DFT-r2SCAN predicts that Ni3S (C2/m) has an elastic stiffness C46 of 21.0 GPa.

DFT-r2SCAN gives δ-ZnAu2(CN)4 (C2/c) an elastic stiffness C46 of 2.6 GPa.

r²SCAN+rVV10 predicts that C7H8N2O4S (#2) has an elastic stiffness C11 of 17.9 GPa, an elastic stiffness C12 of 8.4 GPa, an elastic stiffness C13 of 11.6 GPa, an elastic stiffness C22 of 38.9 GPa, an elastic stiffness C23 of 8.0 GPa and an elastic stiffness C33 of 27.2 GPa.

r²SCAN+rVV10 gives Sr2CaIn2As4 (#12) an elastic stiffness C44 of 15.1 GPa, an elastic stiffness C55 of 20.2 GPa, an elastic stiffness C66 of 26.8 GPa, an elastic stiffness C15 of -3.4 GPa, an elastic stiffness C25 of -5.1 GPa and an elastic stiffness C35 of 2.7 GPa.

r²SCAN+rVV10 predicts that BaP (#61) has an elastic stiffness C44 of 7.0 GPa, an elastic stiffness C55 of 21.5 GPa and an elastic stiffness C66 of 17.2 GPa.

DFT-r2SCAN gives Sr3SeO6 (#14) an elastic stiffness C44 of 49.5 GPa, an elastic stiffness C55 of 44.5 GPa, an elastic stiffness C66 of 75.9 GPa, an elastic stiffness C15 of -3.2 GPa, an elastic stiffness C25 of 12.4 GPa and an elastic stiffness C35 of -15.4 GPa.

DFT-r2SCAN predicts that BaGa2Al2 (#129) has an elastic stiffness C11 of 97.3 GPa, an elastic stiffness C12 of 30.7 GPa, an elastic stiffness C13 of 34.5 GPa, an elastic stiffness C33 of 105 GPa, an elastic stiffness C44 of 41.1 GPa and an elastic stiffness C66 of 42.5 GPa.

DFT-r2SCAN predicts that HfZrNiSi2 (#12) has an elastic stiffness C44 of 110 GPa, an elastic stiffness C55 of 103 GPa, an elastic stiffness C66 of 107 GPa, an elastic stiffness C15 of -11.0 GPa, an elastic stiffness C25 of 11.6 GPa and an elastic stiffness C35 of 9.5 GPa.

DFT-r2SCAN predicts that Y6C3Te2 (#12) has an elastic stiffness C44 of 45.3 GPa, an elastic stiffness C55 of 46.9 GPa, an elastic stiffness C66 of 51.3 GPa, an elastic stiffness C15 of -12.2 GPa, an elastic stiffness C25 of 12.7 GPa and an elastic stiffness C35 of 0.8 GPa.

DFT-r2SCAN predicts that Ti2TaNb8 (#12) has an elastic stiffness C46 of -7.6 GPa.

r²SCAN+rVV10 gives calcioaravaipaite (Ca2PbAlF9) an elastic stiffness C44 of 27.3 GPa, an elastic stiffness C55 of 27.2 GPa, an elastic stiffness C66 of 41.1 GPa, an elastic stiffness C14 of -3.2 GPa, an elastic stiffness C15 of -4.4 GPa and an elastic stiffness C16 of 8.4 GPa.

r²SCAN+U predicts that InWO2 (#12) has an elastic stiffness C11 of 111 GPa, an elastic stiffness C12 of 40.3 GPa, an elastic stiffness C13 of 82.8 GPa, an elastic stiffness C22 of 204 GPa, an elastic stiffness C23 of 56.2 GPa and an elastic stiffness C33 of 231 GPa.

DFT-r2SCAN gives InGa3N4 (#8) an elastic stiffness C46 of -5.2 GPa.

DFT-r2SCAN predicts that ZrNiRu2B (P4/mmm) has an elastic stiffness C11 of 455 GPa, an elastic stiffness C12 of 136 GPa, an elastic stiffness C13 of 123 GPa, an elastic stiffness C33 of 424 GPa, an elastic stiffness C44 of 90.3 GPa and an elastic stiffness C66 of 114 GPa.

DFT-r2SCAN gives MoCo2Ni (I4/mmm) an elastic stiffness C11 of 385 GPa, an elastic stiffness C12 of 70.8 GPa, an elastic stiffness C13 of 205 GPa, an elastic stiffness C33 of 262 GPa, an elastic stiffness C44 of 164 GPa and an elastic stiffness C66 of 35.3 GPa.

DFT-r2SCAN predicts that Ca3Ag6Sn5 (#71) has an elastic stiffness C11 of 115 GPa, an elastic stiffness C12 of 51.6 GPa, an elastic stiffness C13 of 41.1 GPa, an elastic stiffness C22 of 93.9 GPa, an elastic stiffness C23 of 48.5 GPa and an elastic stiffness C33 of 88.0 GPa.

r²SCAN+rVV10 and r²SCAN predicts that In2Se5 (#9) has an elastic stiffness C44 of 7.1 GPa, an elastic stiffness C55 of 6.7 GPa, an elastic stiffness C66 of 10.4 GPa, an elastic stiffness C15 of 0.3 GPa, an elastic stiffness C25 of 1.4 GPa and an elastic stiffness C35 of 2.2 GPa.

DFT-r2SCAN gives Sc4GaAsTe2 (#10) an elastic stiffness C11 of 126 GPa, an elastic stiffness C12 of 43.0 GPa, an elastic stiffness C13 of 45.4 GPa, an elastic stiffness C22 of 115 GPa, an elastic stiffness C23 of 54.6 GPa and an elastic stiffness C33 of 116 GPa.

DFT-r2SCAN predicts that AgGa4Sn (#12) has an elastic stiffness C46 of 1.2 GPa.

r²SCAN+rVV10 gives C2H12N6O6S2Zn (#43) an elastic stiffness C11 of 35.4 GPa, an elastic stiffness C12 of 25.6 GPa, an elastic stiffness C13 of 30.9 GPa, an elastic stiffness C22 of 37.9 GPa, an elastic stiffness C23 of 24.7 GPa and an elastic stiffness C33 of 52.3 GPa.

r²SCAN+rVV10 predicts that Na2PbBr4 (#65) has an elastic stiffness C44 of 8.5 GPa, an elastic stiffness C55 of 11.6 GPa and an elastic stiffness C66 of 7.1 GPa.

DFT-r2SCAN gives Cu11V6O26 (P-1) an elastic stiffness C44 of 46.5 GPa, an elastic stiffness C55 of 52.7 GPa, an elastic stiffness C66 of 39.2 GPa, an elastic stiffness C14 of 0.8 GPa, an elastic stiffness C15 of 0.3 GPa and an elastic stiffness C16 of 8.4 GPa.

r²SCAN+U predicts that ScHfV2O6 (#1) has an elastic stiffness C45 of 2.3 GPa, an elastic stiffness C46 of -4.0 GPa and an elastic stiffness C56 of -7.4 GPa.

DFT-r2SCAN predicts that Sc4SiAsTe2 (#10) has an elastic stiffness C46 of 14.9 GPa.